formula & symmetry & functional & result \\
\hline
Y2IrPtC & P4/mmm & r2SCAN meta-GGA & spectral width of the hyperbolic regime 0.00 eV; absorptive part ε_2 of the interband dielectric function averaged from 800 to 2500 nm 15 \\
RbAg₃Br₄ & I-42m & r2SCAN+rVV10 & density of states effective mass for electrons 0.27 mₑ; 300 K effective density of conduction-band states N_C 3.6e+18 cm^-3; energy offset of the second conduction band from the first 2.62 eV; hole effective mass 1.0 mₑ; DOS effective mass m*_DOS (holes) 1.3 mₑ; effective density of states in the valence band at 300 K 3.9e+19 cm^-3 \\